Computed values

Task: estimate the G0W0 with the Bethe-Salpeter equation (from r²SCAN) result for trigonal ZrLi2N2 (P-3m1) (remark: estimated for the indirect exciton, with the direct one at 3.47 eV).
Answer: computed Eg^opt (G0W0+BSE) 2.72 eV

Q: What does G0W0 with the Bethe-Salpeter equation (from r²SCAN) give for rhombohedral SnHfO3 (R-3) (remark: estimated for the indirect exciton, with the direct one at 4.65 eV)?
A: The computed Eg^opt (G0W0+BSE) is 3.50 eV.